We ran DFT-r2SCAN on KGeON (Pca21) and found that its rms atomic displacement of potassium per Cartesian direction at 0 K is 0.058 Å, its rms atomic displacement of germanium per Cartesian direction at 0 K is 0.034 Å, its rms atomic displacement of oxygen per Cartesian direction at 0 K is 0.062 Å and its rms atomic displacement of nitrogen per Cartesian direction at 0 K is 0.054 Å. When aeschynite-type WCrDyO$_6$ is calculated with r2SCAN+U, the bulk modulus B is 186 GPa. We ran r2SCAN+U on TiULaO$_6$ (P$\bar{3}$1c, trigonal) and found that its mean atomic volume is 14.7 Å³/atom. We ran MACE-MPA-0 (machine-learned potential) on InMg$_2$CaO (P4/mmm, tetragonal) and found that its mean atomic volume is 19.2 Å³/atom. We ran DFT-r2SCAN on InCuHfMg (P4mm, tetragonal) and found that its elastic stiffness C11 is 118 GPa, its elastic stiffness C12 is 69.8 GPa, its elastic stiffness C13 is 59.8 GPa, its elastic stiffness C33 is 86.8 GPa, its elastic stiffness C44 is 55.4 GPa and its elastic stiffness C66 is 48.6 GPa. When MnZn$_2$AgSe$_4$ (I$\bar{4}$2m, tetragonal) is calculated with DFT-HSE06, the calculated energy gap is 0.00 eV. When CsSnI3 (P4/mbm) is calculated with r2SCAN+rVV10, the G is 8.4 GPa, the Young's modulus is 21.9 GPa, the Poisson's ratio ν is 0.31, the crystallographic density D$_x$ is 4.58 g/cm3, the K is 18.8 GPa and the universal anisotropy index A^U is 1.3. We ran DFT-r2SCAN on Ga$_2$RhO$_6$ (Pnnm, orthorhombic) and found that its enthalpy of formation is -1.29 eV atom⁻¹. When VNa$_2$Br$_2$Cl$_2$ (Cmmm, orthorhombic) is calculated with r2SCAN+U+rVV10, the mean atomic volume is 24.6 Å³/atom. When aluminum-site chromium (Cr$_\text{Al}$) in cubic aluminum phosphide is calculated with r2SCAN, against HSE06's band edges, the donor ionization energy is 1.42 eV, the acceptor ionization energy is 1.68 eV, the depth of the defect's deepest level from the nearer band edge is 0.87 eV, the defect emission peak energy is 1.15 eV and the classical barrier for nonradiative carrier capture is 1.18 eV. We ran DFT-r2SCAN on In$_2$ZnMgBa (I$\bar{4}$m2, tetragonal) and found that its electron occupation of the 5p subshell per indium atom is 3.2 and its centre of gravity of the occupied In 5p states with respect to the Fermi energy is -1.74 eV. We ran DFT-r2SCAN on Cr$_7$Ti$_5$ (P$\bar{3}$m1, trigonal) and found that its minimum Cr–Cr interatomic distance is 2.37 Å, its shortest Ti–Cr bond length is 2.53 Å and its minimum Ti–Ti interatomic distance is 2.87 Å. We ran DFT-HSE06 on ScGe$_2$SbS$_5$ (Cm, monoclinic) and found that its calculated direct gap E$_g$,dir is 1.748 eV. We ran r2SCAN+rVV10 with HSE06 band edges on Cl on O's site in Pd(NO3)2 (P21/c) (site 4e at 0.03 0.19 0.21) and found that its unpaired electron number in the q = +1 state is 0.00, its unpaired electron number in the q = 0 state is 1 and its unpaired electron number in the q = -1 state is 0.00. When SnCu$_4$Ni (F$\bar{4}$3m, cubic) is calculated with PET-OMat-S (machine-learned potential), the bulk modulus B is 126 GPa. We ran DFT-r2SCAN on MgSr$_3$Ge$_2$ (Ibam, orthorhombic) and found that its bulk/shear modulus ratio is 1.67, its speed of sound (longitudinal) is 3.80 km s⁻¹, its shear wave velocity is 2.19 km s⁻¹, its Debye velocity is 2.43 km s⁻¹, its Debye temperature θ$_D$ is 230 K and its amorphous limit of the lattice thermal conductivity is 0.46 W m-1 K-1. When electrons in Na6Be8O11 (P-1) is calculated with HSE06 + spin-orbit coupling, the thermoelectric power at 900 K and a carrier density of 1e+18 cm⁻³ is -566 μV/K, the thermoelectric power at 900 K and a carrier density of 1e+19 cm⁻³ is -369 μV/K and the thermoelectric power at 900 K and a carrier density of 1e+20 cm⁻³ is -182 μV/K. When In$_3$Cu$_2$Ni (P3m1, trigonal) is calculated with DFT-PBEsol, the crystallographic density D$_x$ is 8.189 g/cm3, the average nearest-neighbor distance is 2.553 Å, the lattice parameter a is 3.331 Å, the lattice parameter c is 11.19 Å and the average nearest-neighbor distance at the 12-coordinate Cu site is 2.953 Å. We ran DFT-r2SCAN on TiCu$_2$Tl$_2$S$_4$ (P4$_2$/mcm, tetragonal) and found that its Tl-site V$_{zz}$ is 2.36 ×10²¹ V/m², its η$_Q$(Tl) is 0.23, its Cu-site V$_{zz}$ is 1.60 ×10²¹ V/m², its η$_Q$(Cu) is 0.60, its modulus of the copper nuclear quadrupole coupling e²Qq/h is 8.54 MHz and its position of the highest-frequency peak in the copper NQR spectrum is 4.52 MHz. When Ti$_2$B (C2/m, monoclinic) is calculated with mBEEF, the electronic DOS in a window of about ±0.4 eV centered on the Fermi energy is 0.701 states/eV per atom. When AgPt$_6$Nb (P4/mmm, tetragonal) is calculated with DFT-r2SCAN, the electron occupation of the 4d subshell per niobium atom is 4.0, the centre of gravity of the occupied Nb 4d states with respect to the Fermi energy is -3.85 eV, the electron occupation of the 5d subshell per platinum atom is 8.9, the centre of gravity of the occupied Pt 5d states with respect to the Fermi energy is -3.44 eV, the electron occupation of the 4d subshell per silver atom is 9.8 and the centre of gravity of the occupied Ag 4d states with respect to the Fermi energy is -4.28 eV. When NaAlSiSe4 (I-4) is calculated with DFT-HSE06, the mean atomic volume is 26.5 Å³/atom. When BiTi (P4/nmm, tetragonal) is calculated with DFT (LDA), the calculated energy gap is 0.00 eV. We ran DFT-r2SCAN on AuAgZr (P$\bar{6}$m2, hexagonal) and found that its L* is 83, its CIELAB a* is -1, its CIE 1976 b* coordinate is 1 and its C* is 1.